{"compound": "LuTi2Ga4", "space_group": "I4/mmm", "method": "DFT-r2SCAN", "energy above hull [meV/atom]": 0.0, "cohesive energy [eV/atom]": 4.16, "states at Fermi level [per eV per atom]": 0.49, "unenhanced Sommerfeld coefficient [mJ/(mol K²)]": 8.05, "density [g/cm³]": 7.56}
{"compound": "MnNp2N3", "space_group": "Immm", "method": "DFT-r2SCAN", "energy above hull [meV/atom]": 0.0, "cohesive energy [eV/atom]": 5.79, "states at Fermi level [per eV per atom]": 0.30, "unenhanced Sommerfeld coefficient [mJ/(mol K²)]": 4.20, "density [g/cm³]": 12.08, "formation energy with spin-orbit coupling [eV/atom]": -1.397}